At the PBEsol level, RhAsSe [P2$_{1}$3] shows a volume of the conventional unit cell (Z = 4) of 207.6 Å³ and a volume per atom of 17.30 Å³.
At the PET-OMAD-S (machine-learned potential) level, Ta$_{5}$TiSi$_{8}$ [Amm2] shows a volume of the conventional unit cell of 418.0 Å³ and a number of formula units Z of 2.
At the PBE level, copper germanium selenide (Cu$_{2}$GeSe$_{3}$) [C2] shows a volume of the conventional unit cell of 816.5 Å³, a number of atoms in the cell of 36 and a volume per atom of 22.68 Å³.
According to PET-OMAD-S+D3(BJ) (machine-learned potential), YSc2Ga2N5 [Imm2] has a volume of the conventional unit cell (Z = 2) of 219.7 Å³.
According to rev-vdW-DF2, ScGe$_{2}$InTe$_{5}$ [P3m1] has a volume of the conventional unit cell (9 atoms) of 261.1 Å³.
According to r2SCAN, PdAu5Cu4 [Cmmm] has a volume of the conventional unit cell (20 atoms) of 297.4 Å³ and a volume per atom of 14.87 Å³.
At the PBEsol level, NaSrCdBi [F-43m] shows a volume of the conventional unit cell (16 atoms) of 477.9 Å³.
According to HSE06, LuIn [P4/mmm] has a volume of the conventional unit cell of 50.41 Å³ and a number of atoms in the cell of 2.
According to PET-OMat-S (machine-learned potential), Ti$_{2}$WCu$_{4}$Al [P2$_{1}$/m] has a volume of the conventional unit cell of 225.9 Å³ and a number of atoms in the cell of 16.
According to r2SCAN+rVV10, K$_{2}$TeCl$_{4}$ [I4/mmm] has a volume of the conventional unit cell (Z = 2) of 417.6 Å³ and a volume per atom of 29.83 Å³.
At the PET-OMAD-S (machine-learned potential) level, spinel mercury indium sulfide shows a volume of the conventional unit cell of 1286 Å³ and a number of atoms in the cell of 56.
According to r2SCAN+rVV10, Tl$_{4}$CuO$_{2}$I$_{2}$ [Fmmm] has a volume of the conventional unit cell of 1994 Å³ and a number of atoms in the cell of 72.
According to GFN1-xTB (tight binding), silicon carbide (SiC) [P4$_{2}$/mnm] has a volume of the conventional unit cell (8 atoms) of 94.88 Å³ and a volume per atom of 11.86 Å³.
According to r2SCAN, Li2Mg2W2O9 [P-3c1] has a volume of the conventional unit cell (30 atoms) of 320.4 Å³.
At the MACE-MPA-0 (machine-learned potential) level, Hf2SnSiO8 [I-4m2] shows a volume of the conventional unit cell of 294.6 Å³, a number of formula units Z of 2 and a volume per atom of 12.28 Å³.
According to r2SCANh, α-quartz-type GaAsO4 [P3121] has a volume of the conventional unit cell (18 atoms) of 247.1 Å³.
According to PET-OMAD-S (machine-learned potential), SbInS2Te [Imm2] has a volume of the conventional unit cell (20 atoms) of 630.9 Å³.
According to MACE-MPA-0+D3(BJ) (machine-learned potential), CdClI [P-1] has a volume of the conventional unit cell of 181.8 Å³ and a number of formula units Z of 2.
At the r2SCAN level, MnCoSn [Cmcm] shows a volume of the conventional unit cell (12 atoms) of 180.6 Å³.
At the r2SCAN level, Sr2CeHfO6 [P21/c] shows a volume of the conventional unit cell (Z = 2) of 295.8 Å³.
According to PBEsol, Na$_{2}$SrMnP$_{2}$O$_{8}$ [P-3m1] has a volume of the conventional unit cell (Z = 1) of 168.8 Å³ and a volume per atom of 12.05 Å³.
At the r2SCAN level, Ni2MnGa [I4/mmm] shows a volume of the conventional unit cell of 95.92 Å³ and a number of formula units Z of 2.
According to r2SCAN, RbNaPbO$_{3}$ [C2/c] has a volume of the conventional unit cell (Z = 4) of 414.5 Å³.
At the MACE-MPA-0 (machine-learned potential) level, Mg$_{3}$Rh$_{4}$Ga [P4/mmm] shows a volume of the conventional unit cell (Z = 1) of 119.5 Å³.